DFT results

Q: What does r2SCAN give for MoPd9Zn2 [P4/mmm]?
A: The ε″ (interband, 0.5 eV) is 92, the ε″ (interband, 0.75 eV) is 69, the ε″ (interband, 1 eV) is 56, the ε″ (interband, 1.25 eV) is 45, the ε″ (interband, 1.5 eV) is 51 and the ε″ (interband, 2 eV) is 27.

Q: What does r²SCAN+rVV10 give for CdSc2Se4 [Fd-3m]?
A: The E_f is -1.6 eV atom⁻¹.

Q: What does vdW-DF-cx give for inverse spinel magnesium indium sulfide [Imma] (remark: in the model cell's axes, which needn't be the real crystal's)?
A: The elastic stiffness constant C11 is 120 GPa, the elastic stiffness constant C12 is 37.1 GPa, the elastic stiffness constant C13 is 62.3 GPa, the elastic stiffness constant C33 is 88.4 GPa, the elastic stiffness constant C44 is 37.7 GPa and the elastic stiffness constant C66 is 13.2 GPa.

Q: What does r²SCAN+rVV10 give for C14H9BrOS [P21]?
A: The avg. Bader charge (C) is 0.03 e, the avg. Bader charge (H) is 0.08 e, the avg. Bader charge (O) is -1.11 e, the avg. Bader charge (S) is 0.09 e and the avg. Bader charge (Br) is -0.10 e.

Q: What does r²SCAN+rVV10 with HSE06 band edges give for I4/mmm Pt2Si(112) on an Ia-3 La2O3(110) substrate (remark: this method failed a lab check: a barrier's change between two metals on one substrate)?
A: The Schottky barrier Φn is 2.62 eV and the Schottky barrier Φp is 2.29 eV.

Task: estimate the r2SCAN result for Sn as a dilute alloying solute in Ca2RhCu3 [R-3m] (remark: it replaces Cu).
Answer: solution energy referenced to the solute chemical potential at saturation 0.91 eV and volume change ΔV 13.9 Å³ per solute atom

Task: estimate the r²SCAN+U+rVV10 result for Cs2VBr4 [I4/mmm].
Answer: average volume per atom 35 Å3/atom

Task: estimate the r2SCAN result for Y4Pd12P [Im-3m].
Answer: dNN(Pd–P) 2.30 Å, shortest Pd–Pd distance 2.81 Å and dNN(Y–Pd) 2.95 Å

Task: estimate the r2SCAN result for 6R-calcium disilicide.
Answer: unscreened Drude ħω_p 2.62 eV, unscreened plasma energy (minimum over polarisation directions) 2.21 eV, lowest plasmon energy 0.69 eV, interband transition threshold 0.96 eV, width of the transparent region above the plasmon frequency 0.27 eV and solar absorptance of an opaque sample 61 %

Q: What does r²SCAN with HSE06 band edges give for a native vanadium interstitial in monoclinic lanthanum vanadate?
A: The E(5+/4+) - E_VBM is 1.50 eV, the E_CBM - E(5+/4+) is 3.65 eV, the E(4+/3+) - E_VBM is 2.18 eV, the E_CBM - E(4+/3+) is 2.97 eV, the E(3+/2+) - E_VBM is 2.58 eV and the E_CBM - E(3+/2+) is 2.57 eV.

Task: estimate the r2SCAN result for scandium vanadate (ScVO4) [Cmcm].
Answer: ε(0) 13

Task: estimate the r²SCAN+rVV10 result for GaGeSe3 [P-31m].
Answer: EFG Vzz (Ga) -0.58 ×10²¹ V/m², EFG asymmetry parameter η at the Ga site 0.00, unsigned quadrupole coupling constant (QCC) of Ga 2.42 MHz, highest NQR transition frequency for Ga 1.21 MHz, EFG Vzz (Ge) -7.16 ×10²¹ V/m² and EFG asymmetry parameter η at the Ge site 0.00

Task: estimate the r2SCAN result for Sc2Se3 [Fddd].
Answer: elastic stiffness constant C44 31.9 GPa, elastic stiffness constant C55 39.4 GPa and elastic stiffness constant C66 33.6 GPa

Q: What does r2SCAN give for the (010) surface of Y8P3S4 [C2/m] (remark: on the Y4PS2 side of (010), next to Y)?
A: The activation barrier Ea for NH3(ads) dissociation calculated with the r2SCAN functional is 0.81 eV, the EFS(NH3 dissociation, adjacent fragments, r²SCAN) is -2.33 eV and the transition-state (TS) energy for NH3 splitting at the r2SCAN level is -0.104 eV.

Q: What does r²SCAN+rVV10 give for CuAlSnSe4 [I-4] (600 K)?
A: The lattice thermal conductivity (κl) along [100] is 2.1 W m⁻¹ K⁻¹, the lattice thermal conductivity along the b axis is 2.1 W m⁻¹ K⁻¹ and the κL along c is 2.7 W m⁻¹ K⁻¹.

Task: estimate the r²SCAN+rVV10 result for the (110) surface of rock-salt YTe [Fm-3m] (ending in YTe over YTe).
Answer: work function 3.1 eV